Q: What does r²SCAN give for LuIrH3 (space group Cmcm)?
A: The ρλ along the worst axis is 862 ×10⁻¹⁶ Ω m².

Q: What does TM give for Co7In (space group Fm-3m)?
A: The volume per atom is 11.8 A^3/atom.

Task: estimate the r²SCAN+rVV10 result for CaMg2Bi2(10-11) covered by hexagonal CdSe(10-10).
Answer: W_sep 0.56 J m⁻² and minimum interfacial distance 2.57 Å

Task: estimate the r²SCAN result for beta-MgMoO4.
Answer: phonon contribution to the Helmholtz free energy (T = 50 K) 74 meV per atom, phonon contribution to the Helmholtz free energy (T = 100 K) 72 meV per atom, phonon contribution to the Helmholtz free energy (T = 200 K) 63 meV per atom, phonon contribution to the Helmholtz free energy (T = 298 K) 46 meV per atom, phonon contribution to the Helmholtz free energy (T = 600 K) -39 meV per atom and phonon contribution to the Helmholtz free energy (T = 1000 K) -207 meV per atom

Q: What does r²SCAN+rVV10 give for LiSrBi (space group Pnma)?
A: The rigidity modulus is 26.6 GPa, the Young's modulus is 63.0 GPa, the Poisson's ratio ν is 0.19, the volumetric mass density is 5.88 g/cc, the B is 33.0 GPa and the universal anisotropy index (5G_V/G_R + K_V/K_R − 6) is 0.28.

Task: estimate the r²SCAN result for Na2ZnSe2 (space group Ibam).
Answer: zinc 3d occupation number per atom 10, normalized first moment of the occupied Zn 3d projected density of states about the VBM -6.20 eV, selenium 4p occupation number per atom 5.3 and normalized first moment of the occupied Se 4p projected density of states about the VBM -1.50 eV

Q: What does r²SCAN give for V3Mn5 (space group Cmmm)?
A: The elastic modulus c44 is 66.6 GPa, the elastic modulus c55 is 92.4 GPa and the elastic modulus c66 is 95.0 GPa.

Task: estimate the r²SCAN result for LiSnBr3 (space group R3c).
Answer: computed E_g (direct) 3.197 eV

Q: What does DFT-LDA give for SrAuAs (space group P6_3/mmc) (remark: doubtful: it includes the strain energy of another functional's geometry)?
A: The ΔH_f is -0.96 eV atom⁻¹.

Q: What does r²SCAN give for Ce4OS6 (space group P6_3mc)?
A: The magnetic moment at the O site is -0.03 μ_B.

Q: What does r²SCAN give for HfVO4F (space group C2/m)?
A: The shortest V–O bond length is 1.66 Å, the shortest Hf–O bond length is 2.07 Å and the shortest Hf–F bond length is 2.08 Å.

Q: What does r²SCAN+rVV10 give for CsAuSiSe3 (space group C2/m)?
A: The volume per atom is 31.3 A^3/atom.